We ran a learned potential, harmonic, at constant volume, on a structure that the potential relaxed and DFT didn't on SrPd2H3 (space group Immm, orthorhombic) and found that its harmonic heat capacity at 298 K by a learned potential is 106.8 J/(mol K). When Ba3ZrO5 (space group P4/mmm, tetragonal) is calculated with a learned potential, harmonic, on a structure that the potential relaxed and DFT didn't, the upper-to-lower edge frequency ratio of the lowest phonon band gap (machine-learning potential, 1 if no gap) is 1, the vibrational zero-point energy calculated with a machine learning force field is 44.2 meV per atom and the vibrational entropy at 298 K from a machine-learning potential is 270.0 J/(mol K). When CsKTe (space group P4/nmm) (element: Cs) is calculated with PET-MAD, harmonic (on a structure that the potential relaxed and DFT didn't), the upper-to-lower edge frequency ratio of the lowest phonon band gap (machine-learning potential, 1 if no gap) is 1, the vibrational zero-point energy calculated with a machine learning force field is 13.7 meV per atom, the vibrational entropy at 298 K from a machine-learning potential is 162.6 J/(mol K), the harmonic heat capacity at 298 K by a learned potential is 73.8 J/(mol K), the centroid of the Cs partial VDOS from a machine-learned force field (MLFF) is 46 1/cm and the rms displacement of Cs along one axis at 298 K from a machine-learned potential is 0.193 Å. When Hf3Be (space group P63/mmc) is calculated with PBEsol, the linear CTE α_avg (300 K) is 8.246 10⁻⁶/K, the thermodynamic Grüneisen parameter γ_th at room temperature is 1.244, the molar heat capacity at constant pressure and 300 K is 96.76 J/(mol K) and the entropy at 298.15 K is 150.00 J/(mol K). When Cd4TeS3 (space group P-43m) is calculated with PET-OMAD-S (machine-learned potential), the linear CTE α_avg (300 K) is 4.562 10⁻⁶/K, the thermodynamic Grüneisen parameter γ_th at room temperature is 0.506, the molar heat capacity at constant pressure and 300 K is 188.64 J/(mol K) and the entropy at 298.15 K is 313.12 J/(mol K). Experiment gives LiFeO2 (phase not stated) a heat capacity of 82.8 J/(mol K) (298 K). When layered LiFeO2 (space group R-3m) is calculated with a learned potential, quasi-harmonic to first order, at constant pressure, on a structure that the potential relaxed and DFT didn't, the heat capacity at constant pressure at 300 K by a learned potential is 79.6 J/(mol K). Experiment gives Ta2B (I4/mcm) a Sommerfeld coefficient of 5.76 mJ/(mol K²) (traces of γ-TaB). We ran PBEsol with the coupling to phonons on Ta2B (space group I4/m, tetragonal) and found that its electronic heat capacity coefficient γ_el is 4.97 mJ/(mol K²). When MnNi6Ge4Si2 (space group P6/mmm) is calculated with PET-OMat, harmonic, on a structure that the potential relaxed and DFT didn't, the upper-to-lower edge frequency ratio of the lowest phonon band gap (machine-learning potential, 1 if no gap) is 1.19, the vibrational zero-point energy calculated with a machine learning force field is 34.3 meV per atom and the vibrational entropy at 298 K from a machine-learning potential is 415 J/(mol K).